Simulation summary

formula, symmetry, system, method, remark, result
AlIn3P2AsSb, P1, "+2% uniaxial strain along [010], other dimensions held", r2SCAN, without LO-TO splitting, maximum zone-center phonon frequency (no LO-TO splitting) 392 cm⁻¹
Y2Ag2TeSe3, Cm, -, r2SCAN+rVV10, -, "tellurium 5p band centre (filled states only, valence band top at zero) -2.52 eV; occupation n_4p per Se atom 4.8; selenium 4p band centre (filled states only, valence band top at zero) -3.01 eV"
Mn₂Ge, "I4/mmm, No. 139", "substitutional Fe on the Mn site (12-fold site), 5% Fe doping", PBEsol, -, D(E) averaged from about 0.4 eV below to about 0.4 eV above EF 0.944 states/eV per atom; spin polarization around the Fermi energy 16.56 %; M_tot per cell 39.88 μ_B; largest atomic spin magnetic moment 2.495 μ_B
Ba₂VCl₆, "P2₁/c, No. 14", -, r2SCAN+U+rVV10, -, electron band mass 15.00 m₀
MgHgSe₂, "C2/m, No. 12", -, r2SCAN+rVV10, -, Mg-site Vzz 2.10 ×10²¹ V/m²; Mg quadrupolar asymmetry parameter ηQ 0.07; absolute value of eQV_zz/h at the magnesium nucleus 10.1 MHz; highest-frequency Mg NQR line 3.03 MHz; Se-site Vzz 31.1 ×10²¹ V/m²; Se quadrupolar asymmetry parameter ηQ 0.04
LiNbTeO₆, "R3, No. 146", -, r2SCAN, -, cell volume per atom 11.3 Å³ per atom
TiCo₅Al₄, "P4/mmm, No. 123", -, PBEsol+DMFT, -, largest long-lived d-shell local moment in the paramagnetic state 0.215 μ_B; instantaneous d-shell moment (maximum over sites) 1.592 μ_B; m*/m_band 1.445
KNa₂LaBr₆, "R3, No. 146", -, r2SCAN+rVV10, -, "occupation n_3p per K atom 6.0; potassium 3p band centre (filled states only, valence band top at zero) -11.44 eV; occupation n_5d per La atom 1.6; occupation n_4f per La atom 0.2; lanthanum 4f band centre (filled states only, valence band top at zero) -0.50 eV; occupation n_4p per Br atom 5.6"
MnCo₂In, "Fm-3m, No. 225", -, PET-OMat-S (machine-learned potential), -, longitudinal wave velocity of the polycrystalline aggregate 4.993 km/s; transverse elastic wave velocity in the polycrystal 2.613 km/s; Debye temperature from elastic constants 367.3 K
Cu₂TeI₂Br₄, "P-1, No. 2", -, vdW-DF2, doubtful, directionally averaged hole effective mass (harmonic mean) 0.989 m₀
Sb4Te3, R-3m, "(0001) surface, ending in Te over Sb, Te, Sb, Te and Sb", r2SCAN+rVV10, -, WF 4.45 eV
SrGe2Se3, P-3m1, -, SCAN, -, electron band mass 0.20 m₀
(110) Sc₃Rh₂Ag surface, "P4/mmm, No. 123", 9.0 Å thick film, HSE06, -, WF 3.81 eV
(01-12) aluminum sulfide surface, "R-3c, No. 167", "outermost layer S, subsurface Al", r2SCAN, -, isotropic part of the surface stress tensor (positive for tension) 1.1 N/m
scandium oxyfluoride, "P2₁/c, No. 14", electron transport, r2SCAN + SOC, "The electrons are so heavy that they may hop rather than move in bands, which the calculation assumes", thermopower at 900 K for a doping level of 1e+18 cm⁻³ -883 uV/K; thermopower at 900 K for a doping level of 1e+19 cm⁻³ -685 uV/K; thermopower at 900 K for a doping level of 1e+20 cm⁻³ -486 uV/K; thermopower at 900 K for a doping level of 1e+21 cm⁻³ -288 uV/K
ScHfMo4, F-43m, "Ta substituting for Mo, 1 in 16", HSE06, -, D(E) averaged from about 0.4 eV below to about 0.4 eV above EF 0.724 states/eV per atom
NaCuHf₂Se₅, "Cmcm, No. 63", -, r2SCAN, -, mean net atomic charge of Na from Bader analysis 0.88 e; mean net atomic charge of Cu from Bader analysis 0.27 e; mean net atomic charge of Hf from Bader analysis 2.09 e; mean net atomic charge of Se from Bader analysis -1.07 e
yttrium(III) selenide, "Fddd, No. 70", "Se vacancy, Wyckoff position 16e (0.37, 0.12, 0.12), at the chemical potential limit most favorable to the defect", r2SCAN+rVV10 with HSE06 band edges, further charges may be stable, formation energy ΔEf with the Fermi level at the center of the bandgap 1.06 eV
Sc₅MgNi₆, "Immm, No. 71", -, r2SCAN, -, plasma frequency 4.80 eV; RMS Fermi velocity 4.67 ×10⁵ m/s; λ × ρ0 10.5 ×10⁻¹⁶ Ω m²; lowest free-carrier plasma energy 4.46 eV; largest principal plasma frequency 5.39 eV; electrical resistivity times electron mean free path (ρ·λ) for transport along the best axis 8.66 ×10⁻¹⁶ Ω m²
dysprosium nickel borocarbide, "I4/mmm, No. 139", -, r2SCAN, -, spectral reflectance R(λ) at 450 nm 52 %; spectral reflectance R(λ) at 550 nm 49 %; spectral reflectance R(λ) at 633 nm 52 %; spectral reflectance R(λ) at 650 nm 52 %
MgGaRhO₄, "P4₁22, No. 91", temperature: 600 K, r2SCAN, -, "phonon thermal conductivity along the a axis 13 W m⁻¹ K⁻¹; κph ∥ b 13 W m⁻¹ K⁻¹; κL,c 14 W m⁻¹ K⁻¹"
TaCoNiGa, "F-43m, No. 216", -, r2SCAN, -, wavelength of the reflectance dip 570 nm; reflectance at the local minimum of the reflection spectrum 42 %
Mg₂ZnO₃, "P-3m1, No. 164", Zn vacancy, r2SCAN with HSE06 band edges, -, "zero-phonon line for electron capture in charge state -1 3.84 eV; structural relaxation energy after a defect of charge -1 captures an electron 1.06 eV; average vibrational quantum for electron capture by a centre of charge -1 61 meV; HR factor S, lower limit (e⁻ capture, charge state -1) 17.2; classical activation energy for non-radiative electron capture by a centre of charge -1 1.83 eV; PL peak position for radiative electron capture by the -1 charge state 2.78 eV"
NaPbP3O9, P-1, -, r2SCAN shifted to the HSE06 gap, -, refractive index n for 589 nm light polarised at 54° to the c axis 1.69; refractive index at 589 nm in a direction 38° from the a axis 1.70; principal refractive index at 589 nm (44° from b) 1.73